formula & space group & theory & E_above_hull [meV per atom] & E_coh per atom [eV/atom] & ρ_calc [g/cm^3] \\
\hline
In₂Zn₃Cl₈ & C2/m & r²SCAN+rVV10 & 57 & 2.84 & 3.27 \\